Computed values

SevenNet-l3i5 (machine-learned potential) gives monoclinic Ba1 O5 Ti2 (#12) (+3.38% [100]/[010] shear strain) an E(ε) − E(0) of 1.660 meV/atom and a shear stress τ of 2.425 GPa. WC predicts that bct Si (#139) (+0.75% uniaxial strain parallel to [001]) has an E(ε) − E(0) of 0.597 meV/atom and a uniaxial stress (tension positive) of 1.182 GPa. DFT-PBEsol predicts that orthorhombic Br3 I3 K2 S1 (#42) (biaxially strained by +2.4% in the (001) plane) has an E(ε) − E(0) of 1.655 meV/atom and an average in-plane normal stress (+ tensile, − compressive) of 0.302 GPa. DFT-PBEsol gives orthorhombic Al1 N3 Sc2 (#71) (-0.5% uniaxial strain parallel to [001]) an E(ε) − E(0) of 0.374 meV/atom and a uniaxial stress (tension positive) of -2.146 GPa.